Computed values

* HgBiF$_{8}$ (No. 2): HSE06+D3 unit cell volume (20 atoms) 320.8 Å³
* SnSiN$_{2}$ (No. 46): DFT (r2SCAN) unit cell volume 202.2 Å³, number of formula units Z 4, volume per atom 12.63 Å³
* Tl$_{5}$AlAu$_{6}$Ba$_{2}$ (No. 6): PET-MAD-S 1.6 (machine-learned potential) cell volume V (Z = 1) 359.2 Å³
* Ga$_{2}$ZnIr$_{3}$ (No. 123): DFT (r2SCAN) cell volume V (6 atoms) 82.14 Å³, volume per atom 13.69 Å³